{"formula": "defect stannite ZnIn2Se4", "sg": "I-42m", "xc": "DFT-PBE", "unit cell volume [Å³]": 398.3, "number of formula units Z": 2}
{"formula": "NaAg2", "sg": "Fd-3m", "xc": "DFT-r2SCAN", "unit cell volume [Å³]": 496.3, "number of atoms in the cell": 24, "volume per atom [Å³]": 20.68}
{"formula": "Sc3Al2InN6", "sg": "Pmm2", "xc": "DFT-PBEsol", "unit-cell volume [Å³]": 126.6, "number of formula units Z": 1}
{"formula": "Ge3Si7", "sg": "R3m", "xc": "Tersoff (force field)", "unit-cell volume (hexagonal axes) [Å³]": 623.0, "number of formula units Z": 3, "volume per atom [Å³]": 20.77}
{"formula": "Sc6RuGe2", "sg": "P-62m", "xc": "DFT-PBEsol", "unit cell volume [Å³]": 178.3, "number of atoms in the cell": 9}
{"formula": "TiCo6Ge6", "sg": "P6/mmm", "xc": "DFT-PBEsol", "unit cell volume [Å³]": 162.1, "number of atoms in the cell": 13}
{"formula": "K3HgPb4", "sg": "Pmmn", "xc": "DFT-r2SCAN", "conventional cell volume (16 atoms) [Å³]": 625.6, "volume per atom [Å³]": 39.10}
{"formula": "Cs2Pd3Hg4Pb", "sg": "R-3m", "xc": "DFT-r2SCAN", "volume of the conventional unit cell (hexagonal axes) [Å³]": 885.0, "number of atoms in the cell": 30, "volume per atom [Å³]": 29.50}
{"formula": "quaternary Heusler TiFeCoAl", "xc": "r²SCAN+rVV10", "unit-cell volume [Å³]": 189.9, "number of atoms in the cell": 16}
{"formula": "ordered ZnS0.5Te0.5", "sg": "P-4m2", "xc": "DFT-r2SCAN", "unit cell volume (4 atoms) [Å³]": 95.29}
{"formula": "In2BAlN4", "sg": "I-4", "xc": "DFT-r2SCAN", "volume of the unit cell [Å³]": 178.4, "number of formula units Z": 2}
{"formula": "D022 TiAl3", "xc": "DFT-PBEsol", "unit cell volume (8 atoms) [Å³]": 124.6, "volume per atom [Å³]": 15.58}
{"formula": "hcp Ag", "sg": "P63/mmc", "xc": "DFT-PBEsol", "cell volume V (2 atoms) [Å³]": 33.39, "volume per atom [Å³]": 16.69}
{"formula": "AgGaSTe", "sg": "I212121", "xc": "rev-vdW-DF2", "cell volume V [Å³]": 420.5, "number of formula units Z": 4}
{"formula": "CoNiGe2", "sg": "Pmc21", "xc": "DFT-r2SCAN", "unit cell volume (8 atoms) [Å³]": 104.6, "volume per atom [Å³]": 13.08}
{"formula": "SnP2Se6", "sg": "R3", "xc": "r²SCAN+rVV10", "unit-cell volume (hexagonal axes) [Å³]": 703.1, "number of atoms in the cell": 27}
{"formula": "Sc2Nb2Fe2Si3Ge", "sg": "Cm", "xc": "r²SCAN+rVV10", "volume of the conventional unit cell [Å³]": 305.8, "number of formula units Z": 2}
{"formula": "ZrO2", "sg": "Pbcn", "xc": "CHGNet 0.3.0 (machine-learned potential)", "cell volume [Å³]": 156.5, "number of formula units Z": 4, "volume per atom [Å³]": 13.04}
{"formula": "wolframite-type NiMoO4", "xc": "r²SCAN+U", "unit cell volume [Å³]": 127.6, "number of atoms in the cell": 12}
{"formula": "LiTlO", "sg": "Pnma", "xc": "DFT-r2SCAN", "unit cell volume [Å³]": 201.6, "number of formula units Z": 4, "volume per atom [Å³]": 16.80}
{"formula": "HgBS", "sg": "P-3m1", "xc": "r²SCAN+rVV10", "volume of the unit cell [Å³]": 208.7, "number of formula units Z": 4, "volume per atom [Å³]": 17.39}
{"formula": "ThSeS", "sg": "F-43m", "xc": "HSE06+D3", "unit cell volume [Å³]": 304.8, "number of formula units Z": 4, "volume per atom [Å³]": 25.40}
{"formula": "Hf2SiN4", "sg": "Pmma", "xc": "DFT-r2SCAN", "unit cell volume (14 atoms) [Å³]": 162.1}
{"formula": "BaRh2Sn", "sg": "Pmmn", "xc": "LDA+SOC", "volume of the conventional unit cell (8 atoms) [Å³]": 182.6}